DFT results

With r2SCAN+rVV10, we obtain for YCuTe₂ (P3m1, No. 156) a lattice vibrational entropy at 50 K of 25.6 J/(mol K), a lattice vibrational entropy at 100 K of 68.8 J/(mol K), a lattice vibrational entropy at 200 K of 128.8 J/(mol K), a lattice vibrational entropy at 298 K of 166.8 J/(mol K), a lattice vibrational entropy at 600 K of 235.6 J/(mol K) and a lattice vibrational entropy at 1000 K of 286.0 J/(mol K).
Calculations on Sr₁₀FeRu₄O₂₀ (I4/m, No. 87) with r2SCAN+U yield an energy above the hull (EAH) of 0.0 meV/atom, a total density of states (TDOS) at EF of 0.10 per eV per atom, a band value of the electronic specific heat coefficient of 8.1 mJ/(mol K²) and a volumetric mass density of 5.72 g/cc.
With r2SCAN, we obtain for Sr₂Pd₆SnB (R3̄m, No. 166) an energy above the hull (EAH) of 11 meV/atom, a crystal binding energy relative to isolated atoms of 4.38 eV per atom, a total density of states (TDOS) at EF of 0.39 per eV per atom, a band value of the electronic specific heat coefficient of 9.2 mJ/(mol K²), a volumetric mass density of 8.01 g/cc and a formation energy with SOC of -0.616 eV per atom.
Calculations on MnRu₂Li (Fm3̄m, No. 225) with PBEsol+DMFT (remark: not the ground state) yield a Sommerfeld coefficient of 23.372 mJ/(mol K²).
Calculations on Au₅InSb (P4/mmm, No. 123) with r2SCAN yield an energy above the hull (EAH) of 70 meV/atom, a crystal binding energy relative to isolated atoms of 3.18 eV per atom, a total density of states (TDOS) at EF of 0.32 per eV per atom, a band value of the electronic specific heat coefficient of 5.25 mJ/(mol K²), a volumetric mass density of 14.26 g/cc and a formation energy with SOC of -0.021 eV per atom.
With PET-OMAD-S (machine-learned potential), we obtain for In2Te5 (I4/m) an orientation-averaged linear thermal expansion coefficient αL(300 K) of 14.87 ppm/K, a linear thermal expansivity normal to the c-axis at room temperature of 9.510 ppm/K, a CTE ∥ c at room temperature of 25.58 ppm/K, a mode-averaged Grüneisen parameter at room temperature of 0.837, a heat capacity at constant pressure (300 K) of 172.55 J/(mol K) and a S(298.15 K) of 331.45 J/(mol K).
Calculations on YAg₅Ga₇ (Imm2, No. 44) with r2SCAN yield an energy above the hull (EAH) of 70 meV/atom, a crystal binding energy relative to isolated atoms of 3.07 eV per atom, a total density of states (TDOS) at EF of 0.26 per eV per atom, a band value of the electronic specific heat coefficient of 8.1 mJ/(mol K²) and a volumetric mass density of 7.95 g/cc.
Calculations on SrGa₂Ge (Pnma, No. 62) with r2SCAN yield an energy above the hull (EAH) of 92 meV/atom, a crystal binding energy relative to isolated atoms of 3.27 eV per atom, a total density of states (TDOS) at EF of 0.24 per eV per atom, a band value of the electronic specific heat coefficient of 2.28 mJ/(mol K²) and a volumetric mass density of 5.43 g/cc.
Calculations on MnAlB (C2/m, No. 12) with PBEsol+DMFT yield a Sommerfeld coefficient of 3.252 mJ/(mol K²).
Calculations on CdBe2S3 (I-4m2) with PBEsol yield a wavenumber of the lowest-lying optical phonon at the Brillouin zone centre (negative if imaginary) of 85.52 1/cm, an orientation-averaged linear thermal expansion coefficient αL(300 K) of 6.140 ppm/K, a mode-averaged Grüneisen parameter at room temperature of 0.781, a heat capacity at constant pressure (300 K) of 121.50 J/(mol K) and a S(298.15 K) of 133.62 J/(mol K).
With r2SCAN, we obtain for PdPt₁₂Zn₃ (P4/mmm, No. 123) an energy above the hull (EAH) of 0.0 meV/atom, a crystal binding energy relative to isolated atoms of 5.09 eV per atom, a total density of states (TDOS) at EF of 0.79 per eV per atom, a band value of the electronic specific heat coefficient of 29.6 mJ/(mol K²), a volumetric mass density of 18.46 g/cc and a formation energy with SOC of -0.276 eV per atom.
Calculations on amorphous As24Sb24Te29Se23 with r2SCAN+rVV10 (remark: a learned potential made the glass) yield a vibrational entropy at 300 K of 5.54 k_B per atom and a zero-point energy of 21.1 meV/atom.
Calculations on Ni₂Al (Pnma, No. 62) with r2SCAN yield an energy above the hull (EAH) of 16 meV/atom, a crystal binding energy relative to isolated atoms of 4.80 eV per atom, a total density of states (TDOS) at EF of 0.62 per eV per atom, a band value of the electronic specific heat coefficient of 4.41 mJ/(mol K²) and a volumetric mass density of 7.12 g/cc.
With r2SCAN, we obtain for CaP₃ (P1̄, No. 2) an energy above the hull (EAH) of 0.0 meV/atom, a crystal binding energy relative to isolated atoms of 3.81 eV per atom, a total density of states (TDOS) at EF of 0.004 per eV per atom, a band value of the electronic specific heat coefficient of 0.04 mJ/(mol K²) and a volumetric mass density of 2.72 g/cc.
Calculations on TaAl (P6₃/mmc, No. 194) with r2SCAN yield a wavenumber of the lowest-lying optical phonon at the Brillouin zone centre (negative if imaginary) of 79.67 1/cm, an orientation-averaged linear thermal expansion coefficient αL(300 K) of 6.439 ppm/K, a linear thermal expansivity normal to the c-axis at room temperature of 6.974 ppm/K, a CTE ∥ c at room temperature of 5.369 ppm/K, a mode-averaged Grüneisen parameter at room temperature of 1.431 and a heat capacity at constant pressure (300 K) of 46.62 J/(mol K). When TaAl (phase not stated) is measured, the linear thermal expansion coefficient is 11.43 10⁻⁶/K.
With PBEsol+DMFT, we obtain for La₂PdNi₃As₄ (P4̄m2, No. 115) a Sommerfeld coefficient of 10.98 mJ/(mol K²).